DFT results

Mo2ReSnS8 (Pm) / r²SCAN (remark: doubtful: it includes the strain energy of another functional's geometry) / energy relative to the Pmm2 order with 57% unlike pairs -7.438 meV/atom